{"formula": "WMoRuRh", "sg": "Pmmm", "xc": "r2SCAN", "Ru-site Vzz [×10²¹ V/m²]": 1.11, "ruthenium electric field gradient (EFG) asymmetry parameter": 0.70, "Ru quadrupolar coupling constant CQ (absolute value) [MHz]": 12.4, "highest ν_NQR(Ru) [MHz]": 3.44, "Rh-site Vzz [×10²¹ V/m²]": 1.89, "rhodium electric field gradient (EFG) asymmetry parameter": 0.04}
{"formula": "Cr2MnNa2Se6", "sg": "C2/m", "xc": "r2SCAN", "Na-site Vzz [×10²¹ V/m²]": -0.40, "sodium electric field gradient (EFG) asymmetry parameter": 0.17, "Na quadrupolar coupling constant CQ (absolute value) [MHz]": 1.02, "highest ν_NQR(Na) [MHz]": 0.510, "Mn-site Vzz [×10²¹ V/m²]": -1.18, "manganese electric field gradient (EFG) asymmetry parameter": 0.66}